Calculated properties

Crystal & Symmetry & Theory & Remark & Result \\
\hline
Zn4CoMn & P4/mmm, no. 123 & r2SCAN meta-GGA & doubtful: the cell isn't fully relaxed & unit-cell volume 80.50 Å³; number of formula units Z 1 \\
AlGa3CaSr & P3m1, no. 156 & r2SCAN meta-GGA & - & conventional cell volume (6 atoms) 138.4 Å³ \\
MgBaI4 & I-42m, no. 121 & r2SCAN+rVV10 & - & cell volume (12 atoms) 523.2 Å³; volume per atom 43.60 Å³ \\
Li2In2GeS6 & Cc & revPBE & - & unit cell volume (44 atoms) 1093 Å³ \\
In2Al4P3As3 & P3m1 & r2SCAN meta-GGA & - & cell volume V (Z = 1) 280.8 Å³ \\
Mo4AlN5 & Pm, no. 6 & r2SCAN meta-GGA & - & cell volume 775.2 Å³; number of formula units Z 8 \\
palladium & Fm-3m, no. 225 & DFT (PBE) & - & unit cell volume 61.92 Å³; number of atoms in the cell 4; volume per atom 15.48 Å³ \\
Ba2SbVN4 & P4mm, no. 99 & DFT (PBEsol) & - & conventional cell volume 134.1 Å³; number of atoms in the cell 8 \\
CrPtTe4 & P2/m, no. 10 & r2SCAN+rVV10 & - & cell volume 154.0 Å³; number of formula units Z 1 \\
Mg17Sr2 & R-3m, no. 166 & r2SCAN meta-GGA & - & volume of the unit cell (hexagonal axes) 1468 Å³; number of formula units Z 3 \\
TiSi3O8 & P2/m & SevenNet-l3i5 (machine-learned potential) & - & volume of the conventional unit cell 104.3 Å³; number of formula units Z 1 \\
Tm3InC & Pm-3m & r2SCAN meta-GGA & - & conventional cell volume (5 atoms) 111.3 Å³ \\
full-Heusler GaMnCo2 & - & PET-OMat-S (machine-learned potential) & - & cell volume V (Z = 4) 184.3 Å³ \\
Ti3S5Se & R3, no. 146 & BEEF-vdW & - & conventional cell volume (hexagonal axes, 27 atoms) 578.8 Å³; volume per atom 21.44 Å³ \\
In4AsSb3 & R3m, no. 160 & PET-OMat-S (machine-learned potential) & - & unit cell volume (hexagonal axes) 1670 Å³; number of formula units Z 6; volume per atom 34.80 Å³ \\
Ni6SnSe2 & I4mm & r2SCAN meta-GGA & - & unit cell volume 249.5 Å³; number of formula units Z 2 \\
KSnAs & R3m & r2SCAN meta-GGA & - & cell volume V (hexagonal axes) 286.7 Å³; number of formula units Z 3 \\
HfTl2MgTe4 & P42/mcm, no. 132 & vdW-DF2 & - & cell volume 602.2 Å³; number of formula units Z 2; volume per atom 37.64 Å³ \\
InAuCaO4 & C2/c, no. 15 & r2SCAN meta-GGA & - & unit cell volume (28 atoms) 426.7 Å³ \\
SrIn12O19 & P63/mmc & r2SCAN+rVV10 & - & unit cell volume 864.6 Å³; number of formula units Z 2 \\
lanthanum orthochromite & Pm-3m, no. 221 & DFT (PBEsol) & not the ground state & cell volume V (Z = 1) 57.11 Å³ \\
Ca4Bi2S & I41/acd & r2SCAN+rVV10 & - & unit cell volume (Z = 8) 1766 Å³ \\
SnTaTiHf & P4mm, no. 99 & r2SCAN meta-GGA & - & unit cell volume 77.62 Å³; number of atoms in the cell 4 \\
wurtzite GaSb & P63mc & WC & - & unit cell volume 114.3 Å³; number of formula units Z 2 \\